Computed values

According to hybrid DFT (HSE06), SrPbMo2O8 [No. 82] has a mean atomic volume of 15.0 Å³ per atom.
According to DFT (r2SCAN), AgCrZrS4 [No. 10] has a mean atomic volume of 20.4 Å³ per atom.
According to r2SCAN+rVV10, LaNiAuGa [No. 160] has a mean atomic volume of 20.2 Å³ per atom.
According to r2SCAN+rVV10, Fr2KAt3 [No. 164] has a mean atomic volume of 57.1 Å³ per atom.
According to DFT (PBEsol), ordered Cr2Al0.5In0.5B2 [No. 12] has a mean atomic volume of 9.9 Å³ per atom.
At the DFT (r2SCAN) level, Sr2Pt6GaB [R-3m] shows a mean atomic volume of 18.5 Å³ per atom.
At the DFT (r2SCAN) level, CoPtP [No. 129] shows a mean atomic volume of 12.5 Å³ per atom.
At the DFT (r2SCAN) level, RbLi6TaO6 [No. 166] shows a mean atomic volume of 10.1 Å³ per atom.
According to r2SCAN+U, In2V2O7 [No. 227] has a mean atomic volume of 10.8 Å³ per atom.
At the PET-OMat-S (machine-learned potential) level, MgSnPBi [No. 24] shows a mean atomic volume of 31.2 Å³ per atom.
At the DFT (r2SCAN) level, ordered Cd0.6Hg0.4S0.2Se0.8 [No. 160] shows a mean atomic volume of 28.5 Å³ per atom.
According to DFT (r2SCAN), Ba2Pt3Ga [No. 25] has a mean atomic volume of 26.2 Å³ per atom.
According to r2SCAN+rVV10+SOC, In3P2Sb [No. 156] has a mean atomic volume of 28.4 Å³ per atom.
At the r2SCAN+rVV10 level, Rh3Te8 [No. 148] shows a mean atomic volume of 24.5 Å³ per atom.
According to PET-MAD-S 1.6+D3(BJ) (machine-learned potential), Cs2H2FBr3 [No. 42] has a mean atomic volume of 31.2 Å³ per atom.
At the PET-MAD-S 1.6 (machine-learned potential) level, RbTaBr6 [No. 166] shows a mean atomic volume of 34.2 Å³ per atom.